- Y4Ti3O12 [R-3]: DFT-HSE06 theoretical smallest direct gap 4.463 eV
- YFeBC [P4/nmm]: DFT-r2SCAN colour CIELAB (L*) 73, colour CIELAB (a*) -1, colour CIELAB (b*) 1, colour CIELAB (C*) 1
- Pr$_4$B$_4$O$_{11}$F$_2$ [C2/c]: DFT-r2SCAN field gradient Vzz (F) -2.21 ×10²¹ V/m², field gradient's asymmetry (F) 0.51
- SiTe [F-43m]: rSCAN density of states within about 0.2 eV of the Fermi level 0.448 states/eV per atom, mean Fermi velocity 5.252 10⁵ m/s
- NaFePtO4 [P2/m]: r2SCAN+U volume 12.5 Å³/atom
- Mn$_3$Ir$_4$Ga [Pmmm], under biaxial strain of -1.6% in the (001) plane: DFT-PBEsol (remark: doubtful) density of states within about 0.2 eV of the Fermi level 0.593 states/eV per atom, spin polarisation near the Fermi level 2.88 %, largest spin moment on one atom 2.838 μB, energy relative to the unstrained cell 9.541 meV/atom, mean in-plane stress, positive in tension -7.373 GPa
- L12 ZrIr$_3$: PBEsol + spin-orbit coupling superconducting gap 0.026 meV, London penetration depth 41 nm, coherence length 2900 nm, Sommerfeld coefficient with phonon enhancement 9.9 mJ/(K² mol of formula units), states of both spins at Fermi level 0.76 per eV per atom, plasma energy 5.7 eV
- BiScS$_2$ [R-3m]: DFT-HSE06 theoretical band gap with spin-orbit coupling 0.00 eV
- Pd2As [Cmc21]: DFT-r2SCAN reflectance (450 nm) 55 %, reflectance (550 nm) 55 %, reflectance (633 nm) 59 %, reflectance (650 nm) 60 %
- La$_4$Bi$_2$PSe [P2/m]: r2SCAN+rVV10 nearest neighbours (La–P) 3.05 Å, nearest neighbours (La–Se) 3.12 Å, nearest neighbours (La–Bi) 3.22 Å
- Pd$_2$IrTe$_2$ [Ibam]: DFT-r2SCAN interband ε2 (0.5 eV) 53, interband ε2 (0.75 eV) 35, interband ε2 (1 eV) 22, interband ε2 (1.25 eV) 25, interband ε2 (1.5 eV) 24, interband ε2 (2 eV) 20
- Ba$_6$SnNb$_4$O$_{18}$ [R-3m], temp. 300 K: DFT-r2SCAN frequency below which heat is carried (50%) 50 cm-1, frequency below which heat is carried (90%) 257 cm-1
- Er$_2$Si$_2$O$_7$ [C2/m], temp. 300 K: DFT-r2SCAN frequency below which heat is carried (50%) 60 cm-1, frequency below which heat is carried (90%) 174 cm-1
- Zr2AlSi3 [Amm2]: DFT-r2SCAN colour CIELAB (L*) 76, colour CIELAB (a*) -1, colour CIELAB (b*) 0.00, colour CIELAB (C*) 1
- wurtzite-stannite Cu$_2$MgSiSe$_4$, $\mathrm{H_{i}}$ center: DFT-HSE06 transition level above valence band (+1/-1) 0.89 eV, transition level below conduction band (+1/-1) 1.29 eV
- PdBrCl [P2$_1$/c]: r2SCAN+rVV10 shifted to the HSE06 gap refractive index at 589 nm (at 28° from a) 2.81, refractive index at 589 nm (at 41° from c) 3.87, refractive index at 589 nm (along b) 4.03
- CaMnTi$_8$(PO$_4$)$_{12}$ [R-3]: r2SCAN+U bulk modulus 88 GPa
- CuMnSbS$_4$ [Imma]: DFT-r2SCAN log moment slope with log volume 0.54, hydrostatic bulk modulus 76.1 GPa
- pyrophyllite dehydroxylate (Al$_2$Si$_4$O$_{11}$), $\mathrm{Cr_{Si}}$ center: r2SCAN+rVV10, against HSE06's band edges defect's donor level, below the conduction-band bottom 5.38 eV, defect's acceptor level, above the valence-band top 3.48 eV, defect's deepest level, from the nearer band edge 2.63 eV
- Ta$_2$FeNiSn$_2$ [I-42d]: DFT-r2SCAN nearest neighbours (Ta–Fe) 2.54 Å, nearest neighbours (Ni–Sn) 2.56 Å
- Sn$_3$Si$_4$Ge$_7$ [R3m], R3m chemical order, 14% hetero-pairs: LAK volume 25.6 Å³/atom
- film of Cr$_3$Si on Si(110), with segregated Al: DFT-r2SCAN interface energy 1.48 J/m²
- amorphous Mo52W33B15: DFT-r2SCAN (remark: a learned potential made the glass) density 12.684 g/cm³, mean coordination 12.367, mean bond length 2.771 Å, formation energy 0.208 eV/atom
- La$_2$AuZn [Pm]: r2SCAN+SOC density of states within about 0.2 eV of the Fermi level 1.005 states/eV per atom, mean Fermi velocity 2.645 10⁵ m/s